Calculated properties

According to r²SCAN, Ca$_{2}$PtN$_{2}$ (#139) has a net magnetic moment of 0.00 μB per formula unit.
At the r²SCAN level, PrCrGe3 (P63/mmc) (remark: 4f moments left out) shows a total magnetic moment per formula unit of 0.00 μ_B.
According to PBEsol+SOC, LaYMn2Co2Sb4 (C222) (remark: another spin order may be lower) has a net magnetic moment of 7.05 μB/formula unit.
At the r²SCANh level, chalcopyrite MgSiAs2 (I-42d) shows a magnetic moment of 0.00 μB/formula unit.
At the r²SCAN level, PdPt$_{4}$ (#87) (remark: the magnetic order is undecided) shows a magnetic moment per formula unit of 1.04 μB.
At the vdW-DF3-opt2 level, Si$_{3}$TeS$_{2}$ (#156) shows a magnetic moment of 0.00 μB per formula unit.
According to r²SCAN+U, Fe$_{3}$CrO$_{6}$ (#36) has a net moment of 2.0 μB/formula unit.
According to r²SCAN, Lu$_{5}$Y$_{2}$Pd$_{4}$Ag$_{2}$ (#139) (remark: the magnetic order is undecided) has a total magnetic moment per formula unit of 0.89 μ_B.
According to r²SCAN, KCuH$_{2}$ (#71) has a total magnetic moment of 0.00 μB per formula unit.
At the GGA-PBE level, AgCrTe$_{2}$ (#160) (remark: other calculations of this phase find no net moment) shows a net magnetic moment of 3.01 μB per formula unit.
According to PBE+U, Cs$_{2}$NiP$_{2}$O$_{7}$ (#9) (remark: another spin order may be lower) has a net moment per formula unit of 2.00 μB.
At the LDA level, TiNi6Ge6 (P6/mmm) shows a total magnetic moment per formula unit of 0.11 μ_B.
At the LDA level, Li$_{6}$CoAs$_{2}$ (#189) (remark: another spin order may be lower) shows a magnetic moment per formula unit of 0.78 μB.
According to r²SCAN, Lu5Ge3 (P63/mcm) has a net moment of 0.00 μB/formula unit.
According to r²SCAN, Ti$_{4}$Ta$_{7}$Mn (#123) (remark: the magnetic order is undecided) has a total magnetic moment of 1.60 μB/formula unit.
According to r²SCAN+rVV10, BaHgTe$_{2}$ (#26) has a magnetic moment per formula unit of 0.00 μB.
According to HSE, RbGaPo2 (I4/mcm) has a net magnetic moment of 0.00 μB per formula unit.
At the r²SCAN level, Ba$_{2}$(CN$_{2}$)Cl$_{2}$ (#12) shows a magnetic moment per formula unit of 0.00 μB.
At the r²SCAN level, Co$_{3}$ZnAl$_{2}$ (#123) shows a magnetic moment of 0.00 μB per formula unit.
According to r²SCAN, CaPr$_{2}$Pd$_{2}$ (#12) (remark: 4f moments left out) has a magnetic moment per formula unit of 0.6 μB.
At the r²SCAN level, Na$_{3}$Ca$_{3}$AlAs$_{4}$ (#186) shows a magnetic moment of 0.00 μB per formula unit.
At the HSEsol level, CuAu-I ordered InGaAs$_{2}$ shows a magnetic moment of 0.00 μB per formula unit.
At the r²SCAN level, MgZnV$_{2}$F$_{10}$ (#5) (remark: another spin order may be lower) shows a total magnetic moment per formula unit of 4.00 μB.
At the r²SCAN level, Bi$_{5}$Nb$_{2}$O$_{12}$ (#12) shows a magnetic moment per formula unit of 0.00 μB.